SrTm2O4 (Pnma, orthorhombic) | r2SCAN, quasi-harmonic to first order | αV/3 at 300 K (r2SCAN) 9.2 10⁻⁶/K | average linear thermal expansion coefficient from 300 to 1000 K calculated with r2SCAN 10.3 10⁻⁶/K | average Grüneisen parameter at 300 K (r2SCAN) 1.46 | (∂P/∂T)_V at 300 K (r2SCAN) 3.60 MPa/K
Ti4MoC5 (P63/mmc, hexagonal) | r2SCAN, quasi-harmonic to first order | αV/3 at 300 K (r2SCAN) 5.6 10⁻⁶/K | average linear thermal expansion coefficient from 300 to 1000 K calculated with r2SCAN 7.09 10⁻⁶/K | average Grüneisen parameter at 300 K (r2SCAN) 1.66 | (∂P/∂T)_V at 300 K (r2SCAN) 4.65 MPa/K
Rb3KLi2Fe2F12 (Pn-3m, cubic) | r2SCAN, quasi-harmonic to first order | αV/3 at 300 K (r2SCAN) 38.4 10⁻⁶/K | average Grüneisen parameter at 300 K (r2SCAN) 2.03 | (∂P/∂T)_V at 300 K (r2SCAN) 5.45 MPa/K
Ti5Te4 (I4/m, tetragonal) | r2SCAN, quasi-harmonic to first order | αV/3 at 300 K (r2SCAN) 15.6 10⁻⁶/K | average Grüneisen parameter at 300 K (r2SCAN) 1.68 | (∂P/∂T)_V at 300 K (r2SCAN) 3.08 MPa/K | linear thermal expansion coefficient along the a axis at 300 K (r2SCAN) 10.5 10⁻⁶/K | linear thermal expansion coefficient along the b axis at 300 K (r2SCAN) 10.5 10⁻⁶/K | coefficient of linear thermal expansion parallel to c at 300 K from DFT with the r2SCAN functional 25.8 10⁻⁶/K